Computed values

r²SCAN gives tetragonal LaCeMn2Sb2O2 (P4mm, tetragonal) a site moments (Ce) of 0.93 μB.
r2SCAN+rVV10 gives tetragonal TeO2 (101)/rhombohedral Ga2O3 (0001) a work of separation of 1.17 J/m², a shortest distance across of 1.89 Å and an interface dipole of -1.13 eV.
r²SCAN gives LaInS2 (R-3m) a density of 3.874 g/cm³, a mean distance to the nearest neighbour of 2.823 Å, a lattice constant a of 4.276 Å, a lattice constant c of 25.81 Å and a mean distance from the In site to its 2 nearest neighbours of 2.801 Å.
r2SCAN+U+rVV10 predicts that monoclinic CdNiCl4 (C2/m, monoclinic) has an electron mass (along b) of 2.4 m_e and an electron mass (along a) of 42 m_e.
r²SCAN predicts that Ca2BiInO6 (R-3) has a mean Bader basin volume (Ca) of 12.4 Å³, a mean Bader basin volume (Bi) of 12.3 Å³, a mean Bader basin volume (In) of 11.7 Å³ and a mean Bader basin volume (O) of 14.6 Å³.
HSE06 + spin-orbit coupling predicts that the Al0.0625Ga0.9375As0.5625Sb0.4375/In0.5Al0.5As heterojunction, (001) orientation, at the in-plane lattice constant of InP has an electron barrier from the first layer into the second of 0.0346 eV, a hole barrier from the first layer into the second of 0.631 eV, a calculated first layer's gap of 0.764 eV and a calculated second layer's gap of 1.43 eV.
r2SCAN+rVV10 gives monoclinic C4H10Cl4O2W (Cc, monoclinic) an electron density of states mass of 15 m_e, an effective density of conduction states at 300 K of 1.4e+21 per cm³, a distance to the next conduction band of its spin of 0.00 eV, a distance to the conduction bottom of the other spin of 0.73 eV, a hole mass of 47 m_e and a hole density of states mass of 12 m_e.
r2SCAN shifted to the HSE06 gap predicts that AgRh(SO4)2 (C2/m) has a refractive index at 589 nm (at 42° from a) of 1.93, a refractive index at 589 nm (along b) of 1.96 and a refractive index at 589 nm (at 39° from c) of 2.07.
rVV10 predicts that LaSc2H3At6 (Cm) (remark: without LO-TO splitting) has a top optical phonon of 885 cm⁻¹.
r²SCAN predicts that monoclinic RbAg(NO3)2 (P21/c, monoclinic) has a mean Bader basin volume (Rb) of 25.4 Å³, a mean Bader basin volume (Ag) of 19.4 Å³, a mean Bader basin volume (N) of 5.5 Å³ and a mean Bader basin volume (O) of 14.5 Å³.
r²SCAN gives monoclinic Sr7W4O19 (C2/m, monoclinic) a nearest neighbours (W–O) of 1.83 Å and a nearest neighbours (Sr–O) of 2.49 Å.
r²SCAN gives SrLaCo2Si2 (P4mm) a volume of 22 Å³ per atom.